First-principles data

1. In1 S3 Sb1 (#62), antimony 3d5/2 core state: HSE06 binding energy relative to the valence band maximum 525.71 eV